DFT results

With AM05, we obtain for Cs3SeO4H (P-43m) a hole mass (harmonic mean over directions) of 0.620 m_e, a shear modulus (Hill average) of 9.33 GPa, a Young's modulus (Hill average) of 23.63 GPa, an elastic constant C11 of 28.76 GPa and an elastic constant C12 of 10.94 GPa. Calculations on H₂O₄SiSr (Fdd2, no. 43) with r2SCAN meta-GGA yield a density of 3.48 g/cm³, an energy above competing phases of 1 meV/atom and a cohesive energy of 5.23 eV/atom.